trigonal lanthanum oxytelluride (P-3m1) by HSE => net magnetization 0.0 μ_B/atom
(0001)-oriented hexagonal Ca10V3O12(PO4)3F2 surface (P-6), top layer half a plane of Ca, then 3 O and Ca3V3O6F, from the bulk band edges by r²SCAN => surface EA 2.4 eV
orthorhombic TmAsS (Pnma) by r²SCAN => L* 74, CIELAB a* (+ red, − green) 0.00, CIE b* 13, chroma in the CIE L*a*b* colour space 13
monoclinic KNa5O2S (Cm) by GGA-PBEsol => electron effective mass 0.31 m_0
monoclinic Rb3Mn2PaO8 (C2) by r²SCAN+U => electron effective mass 12.00 m_0
Zr3NiC (Cmcm) by r²SCAN => Zr 4d partial density of states at the Fermi level per eV per Zr atom 0.67, Ni 3d partial density of states at the Fermi level per eV per Ni atom 0.46, C 2p partial density of states at the Fermi level per eV per C atom 0.10
orthorhombic CdIn7Ga2ON9 (Pmc2_1) by r²SCAN => net magnetization 0.0 μ_B/atom
tetragonal SrNb2As2 (I4/mmm) by r²SCAN => DOS(E_F) 0.39 per eV per atom
Th2Zn17-type Y2Co17 by r²SCAN => number of electrons in occupied 4d states per Y atom 2.4, DOS-weighted average of E − E_F over occupied Y 4d states -2.81 eV, number of electrons in occupied 3d states per Co atom 7.8, DOS-weighted average of E − E_F over occupied Co 3d states -2.91 eV
magnesia by rVV10 => lattice parameter a 4.254 Å [experimental value: a = 4.21 Å (NaCl type, 273 K, regression of lattice parameter data, value at 0 C)]
MgCuAgZn (F-43m) by r²SCAN (remark: metallic, and in good metals electrons carry most of the heat) => ratio of bulk to shear moduli (K/G) 3.21, longitudinal acoustic velocity 4.31 km/s, v_t 2.02 km/s, mean sound velocity v_m 2.28 km/s, Debye temperature θ_D 274 K, lower limit of lattice thermal conductivity 0.76 W/mK
Tl2TiI2Br4 (I4/mmm) by r²SCAN+rVV10 => magnitude of C_Q(Br) 105 MHz, highest zero-field quadrupole resonance frequency of the Br nuclei 54.0 MHz
orthorhombic cobalt(II) chromate (Cmcm), at 600 kelvin by r²SCAN+U => frequency at 50% cumulative lattice thermal conductivity 79 1/cm, frequency at 90% cumulative lattice thermal conductivity 200 1/cm
LiCl (P63mc) by r²SCAN => Li-projected mean phonon frequency 321 1/cm, Cl-projected mean phonon frequency 142 1/cm
orthorhombic Sc3Cu3Zn8 (Immm) by r²SCAN => DOS(E_F) 0.58 per eV per atom
C4H12N2O10P2V2 (P21/c) by r²SCAN+U+rVV10 => magnitude of C_Q(V) 7.86 MHz, highest zero-field quadrupole resonance frequency of the V nuclei 1.64 MHz, principal EFG component V_zz at the P site 0.80 ×10²¹ V/m², asymmetry parameter of the electric field gradient at P 0.91
parawollastonite (calcium metasilicate), substitutional F on the O site, 4e site at (0.24, 0.63, 0.01), most favorable growth conditions for the defect by r²SCAN with HSE06 band edges => defect formation energy E^f for a mid-gap Fermi level 0.40 eV
Ba3Sr2Ti5O15 (C2/m) by vdW-DF-cx => formation enthalpy -3.3 eV atom⁻¹
Mn4SnS8 (R-3m) by r²SCAN => density of states at the Fermi level with spin-orbit coupling 0.45 per eV per atom
Fe2Rh (P4/mmm) by r²SCAN => average volume per atom 13 Å^3/atom
P-3m1 CaMg2Bi2(0001) on Pnma MoO3(100) by r²SCAN+rVV10 => work of separation per unit area 1.16 J m-2, closest atomic contact across the interface 1.95 Å
MgZn3S4 (P-43m) by r²SCAN => formation enthalpy -1.1 eV atom⁻¹
a-In0.6Sc0.4O1.5/GaN gate stack by r²SCAN (remark: a learned potential made the glass) => insulator density 5.444 g/cm3, optical permittivity of the dielectric 4.160
orthorhombic RbNa2BO3 (Pmmn), at 300 kelvin by r²SCAN => κ_L along a in a single 100 nm grain 2.5 W/mK, intragrain lattice thermal conductivity along b for a grain size of 100 nm 2.0 W/mK, lattice thermal conductivity along the c axis within a single 100 nm grain 2.0 W/mK